Computed values

At the r2SCAN meta-GGA level, HfCo5 [P6/mmm, hexagonal] shows an optical dielectric constant (real part, 633 nm) of -3.2 and an ε″(633 nm) of 25.

According to r2SCAN meta-GGA, LuGaO3 [P63cm] has a number of 4p electrons per gallium atom in filled states of 0.7, a mean energy of the filled gallium 4p states measured from the valence band edge of -3.49 eV, a number of 2p electrons per oxygen atom in filled states of 4.9 and a mean energy of the filled oxygen 2p states measured from the valence band edge of -2.17 eV.